Within DFT (PBEsol), tetragonal KRh<sub>2</sub>As<sub>2</sub> [I4/mmm, tetragonal] is found to have a cell volume V (Z = 2) of 207.9 Å³ and a volume per atom of 20.79 Å³.
Within AM05, Cu3AuSn2 [P-3m1] is found to have a cell volume V of 96.88 Å³ and a number of formula units Z of 1.
MgPbTi2O6 [Pmm2] was studied in MACE-MPA-0 (machine-learned potential), where its cell volume V (10 atoms) equals 137.3 Å³.
triclinic ZnTiO<sub>3</sub> [P-1, triclinic] was studied in DFT (PBEsol), where its cell volume V equals 140.8 Å³ and its number of formula units Z equals 2.